{"formula": "IrPtCo6Ni2", "sg": "Pm", "xc": "HSEsol", "remark": "another spin order may be lower", "total spin moment [μB per formula unit]": 14.32}
{"formula": "Mn2P2S3Se3", "sg": "R3", "xc": "r2SCAN0", "total spin moment per formula unit [μB]": 0.00}
{"formula": "TlBiNiMnO6", "sg": "Pc", "xc": "r2SCAN+U", "total magnetic moment [μB per formula unit]": 5.0}
{"formula": "CaPbFeNbO6", "sg": "R3", "xc": "r2SCAN+U", "magnetic moment per formula unit [μB]": 0.00}